Calculations on a La-on-Sr substitution (LaSr) in scheelite-type SrCrO4 with r²SCAN with HSE06 band edges (remark: further charges may be stable) yield a zero-phonon energy for hole capture at a centre of charge 0 of 2.79 eV, a structural relaxation energy after a defect of charge 0 captures a hole of 0.88 eV, a ⟨ħω⟩ (h⁺ capture, initial q = 0) of 78 meV, a lower limit of the Huang-Rhys parameter for hole capture at q = 0 of 11.4, a classical activation barrier to radiationless hole capture at a centre of charge 0 of 1.03 eV and a free-to-bound emission peak (radiative hole capture, initial q = 0) of 1.91 eV. Calculations on a Ti-on-vanadium substitution (Ti_V) in VO(PO4) [P4/n, tetragonal] with r²SCAN+rVV10 with HSE06 band edges (remark: further charges may be stable) yield a ZPL of the conduction-band-to-defect transition (initial charge state 0) of 2.17 eV, a relaxation energy for electron capture in charge state 0 of 1.26 eV, a mean phonon energy Eph for capture of an electron by the 0 charge state of 68 meV, a lower limit on the Huang–Rhys factor for electron capture by a center of charge 0 of 18.7, a classical barrier for electron capture by multiphonon emission at a center of charge 0 of 0.16 eV and a PL peak position for radiative electron capture by the 0 charge state of 0.91 eV. Calculations on a H interstitial (H_i) in Sr2P2S6 [P2_1/c, monoclinic] with r²SCAN with HSE06 band edges yield a ZPL of the conduction-band-to-defect transition (initial charge state 0) of 2.22 eV, a relaxation energy for electron capture in charge state 0 of 1.53 eV, a PL peak position for radiative electron capture by the 0 charge state of 0.69 eV and a FWHM at room temperature of the luminescence from electron capture by a centre of charge 0 of 0.69 eV. Calculations on a Li-on-Ho antisite defect (LiHo) in Li6Ho(BO3)3 [P2_1/c, monoclinic] with r²SCAN with HSE06 band edges (remark: further charges may be stable) yield a ZPL of the conduction-band-to-defect transition (initial charge state -1) of 3.99 eV, a relaxation energy for electron capture in charge state -1 of 1.38 eV, a mean phonon energy Eph for capture of an electron by the -1 charge state of 93 meV, a lower limit on the Huang–Rhys factor for electron capture by a center of charge -1 of 14.9, a classical barrier for electron capture by multiphonon emission at a center of charge -1 of 1.22 eV and a PL peak position for radiative electron capture by the -1 charge state of 2.60 eV. Calculations on a Co-on-Cd substitution (CoCd) in chalcopyrite CdSiAs2 with r²SCAN with HSE06 band edges yield a zero-phonon energy for hole capture at a centre of charge -1 of 0.98 eV, a structural relaxation energy after a defect of charge -1 captures a hole of 0.17 eV, a ⟨ħω⟩ (h⁺ capture, initial q = -1) of 22 meV, a lower limit of the Huang-Rhys parameter for hole capture at q = -1 of 7.9, a classical activation barrier to radiationless hole capture at a centre of charge -1 of 0.94 eV and a free-to-bound emission peak (radiative hole capture, initial q = -1) of 0.80 eV. With r²SCAN+rVV10 with HSE06 band edges, we obtain for a Fe-on-B substitution (FeB) in hexagonal BN a zero-phonon energy for hole capture at a centre of charge -1 of 3.73 eV, a structural relaxation energy after a defect of charge -1 captures a hole of 0.51 eV, a ⟨ħω⟩ (h⁺ capture, initial q = -1) of 105 meV, a classical activation barrier to radiationless hole capture at a centre of charge -1 of 5.08 eV, a free-to-bound emission peak (radiative hole capture, initial q = -1) of 3.22 eV and an emission FWHM at room temperature for hole capture in charge state -1 of 0.55 eV. Calculations on a Sb vacancy (VSb) in RhSbP [P2_1/c, monoclinic] with r²SCAN with HSE06 band edges (remark: further charges may be stable) yield a zero-phonon energy for hole capture at a centre of charge -1 of 0.54 eV, a structural relaxation energy after a defect of charge -1 captures a hole of 0.06 eV, a free-to-bound emission peak (radiative hole capture, initial q = -1) of 0.48 eV and an emission FWHM at room temperature for hole capture in charge state -1 of 0.13 eV. Calculations on the O self-interstitial (O_i) in ordered Mg0.75Zn0.25O [P4/mmm, tetragonal] with r²SCAN with HSE06 band edges (remark: further charges may be stable) yield a zero-phonon energy for hole capture at a centre of charge -2 of 3.56 eV, a structural relaxation energy after a defect of charge -2 captures a hole of 1.72 eV, a ⟨ħω⟩ (h⁺ capture, initial q = -2) of 31 meV, a lower limit of the Huang-Rhys parameter for hole capture at q = -2 of 55.9, a classical activation barrier to radiationless hole capture at a centre of charge -2 of 0.49 eV and a free-to-bound emission peak (radiative hole capture, initial q = -2) of 1.84 eV. With r²SCAN with HSE06 band edges, we obtain for a vanadium-on-Zn substitution in Cu2ZnSiTe2S2 [C2, monoclinic] a ZPL of the conduction-band-to-defect transition (initial charge state +1) of 1.10 eV, a relaxation energy for electron capture in charge state +1 of 0.31 eV, a mean phonon energy Eph for capture of an electron by the +1 charge state of 20 meV, a lower limit on the Huang–Rhys factor for electron capture by a center of charge +1 of 15.5, a classical barrier for electron capture by multiphonon emission at a center of charge +1 of 0.50 eV and a PL peak position for radiative electron capture by the +1 charge state of 0.79 eV. With r²SCAN+rVV10 with HSE06 band edges, we obtain for a Mg-on-Sb substitution (MgSb) in Sb2S6O21 [P-1, triclinic] (lattice site 2i, frac. coords [0.24, 0.08, 0.74]) (remark: further charges may be stable) a ZPL of the conduction-band-to-defect transition (initial charge state 0) of 3.99 eV, a relaxation energy for electron capture in charge state 0 of 1.63 eV, a mean phonon energy Eph for capture of an electron by the 0 charge state of 71 meV, a classical barrier for electron capture by multiphonon emission at a center of charge 0 of 0.86 eV, a PL peak position for radiative electron capture by the 0 charge state of 2.36 eV and a FWHM at room temperature of the luminescence from electron capture by a centre of charge 0 of 0.85 eV. With r²SCAN+rVV10 with HSE06 band edges, we obtain for a Se vacancy (VSe) in ordered W0.5Mo0.5Se2 [P-3m1, trigonal] (2d position, fractional coordinates 1/3, 2/3, 0.44) a zero-phonon energy for hole capture at a centre of charge -1 of 0.89 eV, a structural relaxation energy after a defect of charge -1 captures a hole of 0.07 eV, a free-to-bound emission peak (radiative hole capture, initial q = -1) of 0.82 eV and an emission FWHM at room temperature for hole capture in charge state -1 of 0.14 eV. With r²SCAN with HSE06 band edges, we obtain for an O vacancy (VO) in cation-ordered rock-salt Li3NbO4 (24g site at (0.12, 0.12, 0.64)) (remark: further charges may be stable) a zero-phonon energy for hole capture at a centre of charge +1 of 3.50 eV, a structural relaxation energy after a defect of charge +1 captures a hole of 1.26 eV, a ⟨ħω⟩ (h⁺ capture, initial q = +1) of 64 meV, a lower limit of the Huang-Rhys parameter for hole capture at q = +1 of 19.5, a classical activation barrier to radiationless hole capture at a centre of charge +1 of 1.01 eV and a free-to-bound emission peak (radiative hole capture, initial q = +1) of 2.25 eV. Calculations on the S self-interstitial (S_i) in ordered ZnSe0.25S0.75 [P-43m, cubic] with HSE06 yield a ZPL of the conduction-band-to-defect transition (initial charge state +1) of 2.63 eV, a relaxation energy for electron capture in charge state +1 of 0.47 eV, a mean phonon energy Eph for capture of an electron by the +1 charge state of 39 meV, a lower limit on the Huang–Rhys factor for electron capture by a center of charge +1 of 12.2, a classical barrier for electron capture by multiphonon emission at a center of charge +1 of 2.48 eV and a PL peak position for radiative electron capture by the +1 charge state of 2.16 eV. Calculations on Al on Ho's site in HoAl3(BO3)4 [R32] with r²SCAN with HSE06 band edges yield a zero-phonon energy for hole capture at a centre of charge -1 of 6.09 eV, a structural relaxation energy after a defect of charge -1 captures a hole of 1.86 eV, a ⟨ħω⟩ (h⁺ capture, initial q = -1) of 64 meV, a lower limit of the Huang-Rhys parameter for hole capture at q = -1 of 28.8, a classical activation barrier to radiationless hole capture at a centre of charge -1 of 2.42 eV and a free-to-bound emission peak (radiative hole capture, initial q = -1) of 4.24 eV. Calculations on a Fe-on-Mg substitution (FeMg) in ordered Mg0.125Cd0.875Te [F-43m, cubic] with r²SCAN+rVV10 with HSE06 band edges yield a ZPL of the conduction-band-to-defect transition (initial charge state +1) of 1.28 eV, a relaxation energy for electron capture in charge state +1 of 0.14 eV, a mean phonon energy Eph for capture of an electron by the +1 charge state of 17 meV, a lower limit on the Huang–Rhys factor for electron capture by a center of charge +1 of 8.3, a classical barrier for electron capture by multiphonon emission at a center of charge +1 of 2.29 eV and a PL peak position for radiative electron capture by the +1 charge state of 1.14 eV. Calculations on an O vacancy (VO) in C13H20N2O [P-1, triclinic] with r²SCAN+rVV10 with HSE06 band edges (remark: further charges may be stable) yield a zero-phonon energy for hole capture at a centre of charge -1 of 3.18 eV, a structural relaxation energy after a defect of charge -1 captures a hole of 0.54 eV, a ⟨ħω⟩ (h⁺ capture, initial q = -1) of 137 meV, a classical activation barrier to radiationless hole capture at a centre of charge -1 of 3.22 eV, a free-to-bound emission peak (radiative hole capture, initial q = -1) of 2.64 eV and an emission FWHM at room temperature for hole capture in charge state -1 of 0.64 eV.